DFT results

[r2SCAN+rVV10] amorphous Si0.67Zr0.17Al0.09Ca0.07O1.191N0.463 (remark: a learned potential made the glass): Cahill–Pohl κ_min at 300 K = 1.2 W/mK, Cahill-Pohl minimum thermal conductivity at high temperature = 1.5 W/mK, longitudinal elastic wave speed = 6.77 km/s, transverse elastic wave velocity = 3.83 km/s
[r2SCAN+SOC] BaMgSnSb2 (Cmc21), holes (remark: The undoped crystal's own electrons and holes change the coefficient by 10 μV/K or more up to 10²¹ per cm³ at 300 K, up to 10²¹ at 600 K and up to 10²¹ at 900 K, and the second set's often at heavier doping and lower temperature too. Those values, of which some even have their sign reversed, hang on the overlap, and on giving electrons and holes the same relaxation time. r2SCAN can close a real gap. HSE06 gives these bands no gap): Seebeck coefficient at 300 K and a carrier concentration of 1e+18 cm⁻³ = -4 uV/K, Seebeck coefficient at 300 K and a carrier concentration of 1e+19 cm⁻³ = -4 uV/K, Seebeck coefficient at 300 K and a carrier concentration of 1e+20 cm⁻³ = -3 uV/K, Seebeck coefficient at 300 K and a carrier concentration of 1e+21 cm⁻³ = 8 uV/K
[r2SCAN+U] tetragonal cesium potassium uranium fluoride CsK2UF8 (I4/mmm, #139): calculated Eg (direct) = 1.71 eV, calculated energy gap including spin-orbit interaction = 1.49 eV
[r2SCAN+rVV10] monoclinic In4Sb2Se9(101) (P21/m, #11): surface formation energy = 0.26 J m⁻²
[r2SCAN with HSE06 band edges] tetragonal PdB2O4 (I-42d, #122), Be-for-B substitution, site 8d at 1.0 0.25 0.12, in the growth that favours it most (remark: further charges may be stable): formation energy with the Fermi level at midgap = 0.96 eV
[r2SCAN+rVV10] cubic francium technetium chloride Fr2TcCl6 (Fm-3m, #225): net spin moment = 0.00 μB per atom
[DFT-r2SCAN] amorphous Al0.51Si0.49O1.226N0.346 (remark: a learned potential made the glass): low-frequency dielectric constant = 7.274
[DFT-r2SCAN] amorphous Ge31Te50S19 (at.%) (remark: a learned potential made the glass): low-frequency dielectric constant = 19.717
[DFT-r2SCAN] tetragonal barium silver silicide BaAg3Si (P4/nmm, #129): Ba 5d PDOS at EF (states/eV/Ba atom) = 0.86, Ag 4d PDOS at EF (states/eV/Ag atom) = 0.032, Si 3p PDOS at EF (states/eV/Si atom) = 0.25
[DFT-HSE06] orthorhombic LiSb3O4Cl2(110) (Amm2, #38), 7.5 Å film: mean nearest-neighbour distance = 2.061 angstrom, film thickness t from the outermost nuclear positions = 8.570 angstrom, closest atom–atom distance = 1.867 angstrom
[r2SCAN+rVV10] tetragonal ZrSiSe(001) on a cubic CoAl2O4(100) substrate: minimum interfacial distance = 2.29 angstrom
[r2SCAN+rVV10] La2AsSe (R-3m): B0 = 73 GPa
[r2SCAN+U] orthorhombic bismuth molybdenum oxide BiMoO4 (Pnc2, #30): O 2p PDOS per atom integrated over occupied states = 4.9, mean energy of the filled oxygen 2p states measured from the valence band edge = -4.26 eV
[DFT-PBEsol] pyrochlore KTaO3: hole effective mass (harmonic mean over directions) = 1.306 m₀
[r2SCAN+SOC] orthorhombic Ga5P3Se3 (Pmm2, #25) (remark: The undoped crystal's own electrons and holes change the coefficient by 10 μV/K or more up to 10¹⁸ per cm³ at 900 K, and the second set's often at heavier doping and lower temperature too. Those values hang on the gap, and on giving electrons and holes the same relaxation time. r2SCAN usually makes a gap too narrow. HSE06 gives these bands a gap of 1.58 eV): number density of carriers of each sign without doping at 600 K = 1.2e+15 cm^-3, number density of carriers of each sign without doping at 900 K = 7.8e+16 cm^-3
[DFT-r2SCAN] triclinic TeSe (P1, #1): refractive index for light polarized at θ = 73° from z and φ = 49° from x = 3.916, refractive index for light polarized at θ = 84° from z and φ = 141° from x = 3.952, refractive index for light polarized at θ = 18° from z and φ = −111° from x = 4.921
[r2SCAN+U] orthorhombic FeOF (Pnma, #62), at 300 K: lattice thermal conductivity (κl) along [100] = 5.2 W/mK, lattice thermal conductivity along the b axis = 11 W/mK, lattice thermal conductivity along the c axis = 6.3 W/mK
[SevenNet-0 (machine-learned potential)] monoclinic barium vanadium oxide Ba2V3O9 (P21, #4): lowest optical-branch frequency at the BZ center (negative for an imaginary mode) = 48.34 cm^-1
[DFT-r2SCAN] monoclinic bismuth indium aluminum sulfide BiInAl2S6 (C2/c, #15): elastic tensor component C46 = 4.7 GPa
[optB86b-vdW] hexagonal FeGe: spin moment of iron = 1.47 μB; vs lab value: ordered moment 1.7 μB (hexagonal, for Fe, neutron diffraction)
[DFT-r2SCAN] orthorhombic indium plutonium oxide InPuO4 (Cmmm, #65): ΔE to next VB (same spin) = 0.74 eV
[DFT-r2SCAN] tetragonal Mg-Au-Ga compound MgAuGa5 (P4/mmm, #123): plasma energy ħω_p = 7.77 eV, RMS Fermi velocity = 11.0 ×10⁵ m/s, ρ0λ product = 9.50 ×10⁻¹⁶ Ω m², minimum unscreened plasma frequency = 7.54 eV, max. plasma freq. = 7.89 eV, product of bulk resistivity and mean free path (ρ0λ) along the optimal axis = 9.42 ×10⁻¹⁶ Ω m²
[DFT-r2SCAN] orthorhombic calcium copper silicide Ca2Cu2Si (Immm, #71): atomic volume = 19.6 Å3/atom
[DFT-r2SCAN] monoclinic Ba-Zn-In compound Ba2Zn3In2 (C2/m, #12): elastic tensor component C11 = 55.5 GPa, elastic tensor component C12 = 23.9 GPa, elastic tensor component C13 = 18.8 GPa, elastic tensor component C22 = 67.8 GPa, elastic tensor component C23 = 19.3 GPa, elastic tensor component C33 = 75.0 GPa